{"formula": "monoclinic Al2 Nb3 Pt4", "sg": "#12", "xc": "r²SCAN", "remark": "metallic, and in good metals electrons carry most of the heat", "B/G": 2.71, "longitudinal speed of sound [km/s]": 5.04, "transverse wave speed c_T [km/s]": 2.50, "Debye velocity [km/s]": 2.81, "Debye temperature [K]": 334, "glass limit of κ_lat [W/(m K)]": 0.89}
{"formula": "tetragonal Ba1 Hf1 N2", "sg": "#129", "xc": "r²SCAN", "B/G": 2.50, "longitudinal speed of sound [km/s]": 4.65, "transverse wave speed c_T [km/s]": 2.38, "Debye velocity [km/s]": 2.66, "Debye temperature [K]": 303, "glass limit of κ_lat [W/(m K)]": 0.76}
{"formula": "cubic As2 Ca4 Se1", "sg": "#227", "xc": "r2SCAN+rVV10", "B/G": 3.21, "longitudinal speed of sound [km/s]": 4.37, "transverse wave speed c_T [km/s]": 2.05, "Debye velocity [km/s]": 2.31, "Debye temperature [K]": 216, "glass limit of κ_lat [W/(m K)]": 0.46}
{"formula": "orthorhombic As1 Mn4 P2 Si1", "sg": "#25", "xc": "r²SCAN", "remark": "metallic, and in good metals electrons carry most of the heat", "B/G": 1.25, "longitudinal speed of sound [km/s]": 5.74, "transverse wave speed c_T [km/s]": 3.57, "Debye velocity [km/s]": 3.93, "Debye temperature [K]": 476, "glass limit of κ_lat [W/(m K)]": 1.2}
{"formula": "orthorhombic La2 Ni1 O4", "sg": "#64", "xc": "r2SCAN+U", "B/G": 2.00, "longitudinal speed of sound [km/s]": 5.80, "transverse wave speed c_T [km/s]": 3.18, "Debye velocity [km/s]": 3.55, "Debye temperature [K]": 442, "glass limit of κ_lat [W/(m K)]": 1.2}
{"formula": "Eu(OH)Cl", "sg": "P63mc", "xc": "r²SCAN", "B/G": 2.24, "longitudinal speed of sound [km/s]": 3.74, "transverse wave speed c_T [km/s]": 1.98, "Debye velocity [km/s]": 2.21, "Debye temperature [K]": 252, "glass limit of κ_lat [W/(m K)]": 0.62}
{"formula": "triclinic CaMg5(CO3)(PO4)3(OH)", "sg": "#2", "xc": "r2SCAN+rVV10", "B/G": 1.59, "longitudinal speed of sound [km/s]": 7.57, "transverse wave speed c_T [km/s]": 4.43, "Debye velocity [km/s]": 4.91, "Debye temperature [K]": 667, "glass limit of κ_lat [W/(m K)]": 1.9}
{"formula": "cubic Au2 Ti1 Zn1", "sg": "#225", "xc": "r²SCAN", "remark": "metallic, and in good metals electrons carry most of the heat", "B/G": 5.45, "longitudinal speed of sound [km/s]": 3.82, "transverse wave speed c_T [km/s]": 1.47, "Debye velocity [km/s]": 1.66, "Debye temperature [K]": 196, "glass limit of κ_lat [W/(m K)]": 0.59}
{"formula": "tetragonal Ru2 Sc3 Sn1", "sg": "#123", "xc": "r²SCAN", "remark": "metallic, and in good metals electrons carry most of the heat", "B/G": 2.15, "longitudinal speed of sound [km/s]": 5.29, "transverse wave speed c_T [km/s]": 2.84, "Debye velocity [km/s]": 3.17, "Debye temperature [K]": 358, "glass limit of κ_lat [W/(m K)]": 0.88}
{"formula": "orthorhombic Cl4 Cs2 Cu1", "sg": "#62", "xc": "r2SCAN+rVV10", "B/G": 2.68, "longitudinal speed of sound [km/s]": 2.66, "transverse wave speed c_T [km/s]": 1.33, "Debye velocity [km/s]": 1.49, "Debye temperature [K]": 140, "glass limit of κ_lat [W/(m K)]": 0.30}
{"formula": "tetragonal Ir2 Sb1 Sn1 Sr1", "sg": "#129", "xc": "r²SCAN", "remark": "metallic, and in good metals electrons carry most of the heat", "B/G": 2.95, "longitudinal speed of sound [km/s]": 4.03, "transverse wave speed c_T [km/s]": 1.95, "Debye velocity [km/s]": 2.19, "Debye temperature [K]": 233, "glass limit of κ_lat [W/(m K)]": 0.56}
{"formula": "tetragonal Cu1 In2 Zr1", "sg": "#123", "xc": "r²SCAN", "remark": "metallic, and in good metals electrons carry most of the heat", "B/G": 1.77, "longitudinal speed of sound [km/s]": 4.65, "transverse wave speed c_T [km/s]": 2.64, "Debye velocity [km/s]": 2.94, "Debye temperature [K]": 326, "glass limit of κ_lat [W/(m K)]": 0.77}
{"formula": "orthorhombic Dy1 Pd2 Si1", "sg": "#62", "xc": "r²SCAN", "remark": "metallic, and in good metals electrons carry most of the heat", "B/G": 2.64, "longitudinal speed of sound [km/s]": 4.65, "transverse wave speed c_T [km/s]": 2.34, "Debye velocity [km/s]": 2.62, "Debye temperature [K]": 301, "glass limit of κ_lat [W/(m K)]": 0.77}
{"formula": "monoclinic Ge4 Pt3", "sg": "#12", "xc": "r²SCAN", "remark": "metallic, and in good metals electrons carry most of the heat", "B/G": 3.16, "longitudinal speed of sound [km/s]": 3.94, "transverse wave speed c_T [km/s]": 1.86, "Debye velocity [km/s]": 2.09, "Debye temperature [K]": 239, "glass limit of κ_lat [W/(m K)]": 0.63}
{"formula": "monoclinic Cs1 O4 Pa1 Rb2", "sg": "#12", "xc": "r²SCAN", "B/G": 1.61, "longitudinal speed of sound [km/s]": 3.38, "transverse wave speed c_T [km/s]": 1.97, "Debye velocity [km/s]": 2.19, "Debye temperature [K]": 235, "glass limit of κ_lat [W/(m K)]": 0.53}
{"formula": "orthorhombic Al1 Ga1 Pt1 Sc1", "sg": "#38", "xc": "r²SCAN", "remark": "metallic, and in good metals electrons carry most of the heat", "B/G": 2.05, "longitudinal speed of sound [km/s]": 5.05, "transverse wave speed c_T [km/s]": 2.74, "Debye velocity [km/s]": 3.06, "Debye temperature [K]": 354, "glass limit of κ_lat [W/(m K)]": 0.88}
{"formula": "rhombohedral B2 Pt7 Sr3", "sg": "#166", "xc": "r²SCAN", "remark": "metallic, and in good metals electrons carry most of the heat", "B/G": 2.21, "longitudinal speed of sound [km/s]": 4.13, "transverse wave speed c_T [km/s]": 2.20, "Debye velocity [km/s]": 2.45, "Debye temperature [K]": 282, "glass limit of κ_lat [W/(m K)]": 0.71}
{"formula": "tetragonal Cu1 Nb2 Pt1", "sg": "#123", "xc": "r²SCAN", "remark": "metallic, and in good metals electrons carry most of the heat", "B/G": 2.77, "longitudinal speed of sound [km/s]": 5.10, "transverse wave speed c_T [km/s]": 2.52, "Debye velocity [km/s]": 2.82, "Debye temperature [K]": 337, "glass limit of κ_lat [W/(m K)]": 0.90}
{"formula": "Mg17Al11Ge", "sg": "Cm", "xc": "r²SCAN", "remark": "metallic, and in good metals electrons carry most of the heat", "B/G": 2.02, "longitudinal speed of sound [km/s]": 6.28, "transverse wave speed c_T [km/s]": 3.43, "Debye velocity [km/s]": 3.83, "Debye temperature [K]": 422, "glass limit of κ_lat [W/(m K)]": 1.0}
{"formula": "rhombohedral Fe3 Nb1 O24 P6 V2", "sg": "#146", "xc": "r2SCAN+U", "B/G": 2.21, "longitudinal speed of sound [km/s]": 7.95, "transverse wave speed c_T [km/s]": 4.22, "Debye velocity [km/s]": 4.72, "Debye temperature [K]": 608, "glass limit of κ_lat [W/(m K)]": 1.7}
{"formula": "trigonal Li1 Se6 Ti3", "sg": "#164", "xc": "r2SCAN+rVV10", "remark": "metallic, and in good metals electrons carry most of the heat", "B/G": 1.36, "longitudinal speed of sound [km/s]": 3.91, "transverse wave speed c_T [km/s]": 2.39, "Debye velocity [km/s]": 2.63, "Debye temperature [K]": 286, "glass limit of κ_lat [W/(m K)]": 0.64}
{"formula": "AgCuF3", "sg": "C2/m", "xc": "r²SCAN", "B/G": 4.01, "longitudinal speed of sound [km/s]": 3.58, "transverse wave speed c_T [km/s]": 1.55, "Debye velocity [km/s]": 1.75, "Debye temperature [K]": 222, "glass limit of κ_lat [W/(m K)]": 0.68}
{"formula": "rhombohedral In1 Pd2 Rh1 Sc4", "sg": "#166", "xc": "r²SCAN", "remark": "metallic, and in good metals electrons carry most of the heat", "B/G": 3.32, "longitudinal speed of sound [km/s]": 4.78, "transverse wave speed c_T [km/s]": 2.22, "Debye velocity [km/s]": 2.50, "Debye temperature [K]": 280, "glass limit of κ_lat [W/(m K)]": 0.73}
{"formula": "Ba8Sb5S", "sg": "I-4", "xc": "r2SCAN+rVV10", "remark": "metallic, and in good metals electrons carry most of the heat", "B/G": 1.91, "longitudinal speed of sound [km/s]": 3.12, "transverse wave speed c_T [km/s]": 1.73, "Debye velocity [km/s]": 1.93, "Debye temperature [K]": 169, "glass limit of κ_lat [W/(m K)]": 0.32}